[PBEsol+D3(BJ)+SOC] tetragonal Ac2SrS2H4 (space group I4/mmm, #139): cell volume V = 306.0 Å³, number of formula units Z = 2, volume per atom = 17.00 Å³
[DFT-r2SCAN] triclinic Ag2CaSiSeS3 (space group P1, #1): volume of the unit cell (8 atoms) = 177.2 Å³
[r²SCAN+U] tetragonal Fe3Co2K5O10 (space group I-42d, #122): unit cell volume = 1226 Å³, number of formula units Z = 4
[rVV10] monoclinic C5H8N4O4 (space group Cc, #9): cell volume V = 767.4 Å³, number of formula units Z = 4
[DFT-r2SCAN] triclinic CdC7H2O6·3H2O (space group P1, #1): volume of the conventional unit cell (Z = 1) = 239.5 Å³
[PET-OMat-S (machine-learned potential)] rhombohedral CdFeLa2O6 (space group R-3, #148): unit cell volume (hexagonal axes, 30 atoms) = 409.5 Å³, volume per atom = 13.65 Å³
[r²SCAN+rVV10] InTeS (space group Cmcm): cell volume = 313.9 Å³, number of formula units Z = 4, volume per atom = 26.16 Å³
[PET-OMAD-S (machine-learned potential)] orthorhombic GeSi3 (space group Pmmn, #59): unit cell volume = 164.8 Å³, number of formula units Z = 2
[DFT-r2SCAN] orthorhombic InNi2Th (space group Pmma, #51): unit-cell volume = 151.6 Å³, number of atoms in the cell = 8
[MACE-MPA-0 (machine-learned potential)] RuIrO4 (space group I41md): cell volume (Z = 4) = 264.5 Å³
[EAM (force field)] orthorhombic Au5Ag3 (space group Amm2, #38): unit cell volume = 269.6 Å³, number of atoms in the cell = 16
[DFT-PBEsol] Ti2RuNi2Si5 (space group P4mm): cell volume = 126.1 Å³, number of formula units Z = 1